With PBEsol, we obtain for rhombohedral HgZn6Te7 [R3m] a unit cell volume (hexagonal axes, Z = 3) of 1212 Å³.

Calculations on TiPt2Al [P4/mmm] with PBEsol yield a unit cell volume of 58.21 Å³ and a number of atoms in the cell of 4.

With r2SCAN, we obtain for In2Sn17 [C2] a unit cell volume (38 atoms) of 1396 Å³.

With CHGNet 0.3.0 (machine-learned potential), we obtain for orthorhombic HfSn3O8 [Cmmm] a unit cell volume (Z = 2) of 269.5 Å³.

With r2SCAN+rVV10, we obtain for hexagonal Ti6BP2 [P-62m] a unit cell volume (9 atoms) of 124.9 Å³ and a volume per atom of 13.88 Å³.

Calculations on rock-salt YSb with PBEsol yield a unit cell volume (8 atoms) of 228.8 Å³.

With r2SCAN+rVV10, we obtain for AgCd2AlSe4 [I-42m] a unit cell volume (16 atoms) of 420.6 Å³ and a volume per atom of 26.29 Å³.

Calculations on SiGa [I-4m2] with PBEsol yield a unit cell volume of 66.10 Å³ and a number of atoms in the cell of 4.

With r2SCAN+rVV10, we obtain for monoclinic NaCu3As2 [C2/m] a unit cell volume of 393.1 Å³ and a number of atoms in the cell of 24.

With r2SCAN, we obtain for Sc6GeTe3S2 [C2/m] a unit cell volume of 527.5 Å³ and a number of atoms in the cell of 24.

Calculations on trigonal In4NAsSb2 [P3m1] with PBEsol yield a unit cell volume of 222.0 Å³ and a number of atoms in the cell of 8.

Calculations on C15 ZrZn2 [Fd-3m] with r2SCAN yield a unit cell volume of 397.7 Å³, a number of formula units Z of 8 and a volume per atom of 16.57 Å³.

Calculations on monoclinic BaPb2Br5Cl [Cm] with PET-OMat-S (machine-learned potential) yield a unit cell volume (Z = 2) of 680.1 Å³.

Calculations on A15 Mo3Ir with PBEsol yield a unit cell volume (8 atoms) of 120.6 Å³.

Calculations on tetragonal GeS2 [I4_1/acd] with HSE06 yield a unit cell volume (96 atoms) of 2571 Å³.

Calculations on tetragonal Cs2SnBrClI4 [I4mm] with r2SCAN yield a unit cell volume (Z = 2) of 768.8 Å³.